{"formula": "LaMnSbO6", "sg": "P312", "xc": "hybrid DFT (HSE06)", "unit-cell volume (Z = 1) [Å³]": 118.0}
{"formula": "SbB3P3As", "sg": "Cm", "xc": "DFT (r2SCAN)", "cell volume (Z = 2) [Å³]": 272.9}
{"formula": "La3ScO6", "sg": "Cm", "xc": "DFT (LDA)", "volume of the conventional unit cell [Å³]": 294.9, "number of formula units Z": 2}
{"formula": "In2Ga2P3As", "sg": "R3m", "xc": "DFT (r2SCAN)", "volume of the unit cell (hexagonal axes) [Å³]": 566.2, "number of formula units Z": 3}
{"formula": "SnSi3", "sg": "Cm", "xc": "DFT-PBE", "unit cell volume [Å³]": 191.8, "number of formula units Z": 2}
{"formula": "Lu2CBr2", "sg": "R-3m", "xc": "HSE06+D3", "unit cell volume (hexagonal axes, 15 atoms) [Å³]": 321.4}
{"formula": "Ba3Mg2Cu2P4", "sg": "P-3m1", "xc": "DFT (LDA)", "unit-cell volume [Å³]": 249.3, "number of formula units Z": 1}
{"formula": "Ca2Ru2Al", "sg": "Immm", "xc": "DFT (r2SCAN)", "volume of the conventional unit cell [Å³]": 208.8, "number of formula units Z": 2}